Computed values

1. hexagonal SrNiAs (space group P63/mmc, No. 194): r2SCAN meta-GGA energy above hull 10 meV/atom, cohesive energy 3.98 eV/atom, states at Fermi level 0.69 per eV per atom, unenhanced Sommerfeld coefficient 4.92 mJ/(mol K²), density 5.69 g/cm³
2. cubic TaFeIrGa (space group F-43m, No. 216): r2SCAN meta-GGA energy above hull 20 meV/atom, cohesive energy 6.09 eV/atom, states at Fermi level 0.29 per eV per atom, unenhanced Sommerfeld coefficient 2.72 mJ/(mol K²), density 14.45 g/cm³, formation energy with spin-orbit coupling -0.442 eV/atom